DFT results

LaNiO3 [No. 62]; DFT-r2SCAN; unit cell volume 225.6 Å³; number of formula units Z 4